Q: What does GW (G0W0@LDA) give for zincblende GaP (space group F-43m) (biaxially strained by +0.8% in the (001) plane)?
A: The computed min. direct gap is 2.529 eV.
Experimentally, unstrained GaP (F-43m) has a smallest direct gap of 2.76 eV (300 K).

Task: estimate the DFT-HSE06 result for Hg4OF2 (space group Cc).
Answer: computed smallest valence-to-conduction band separation at the same k-point 2.36 eV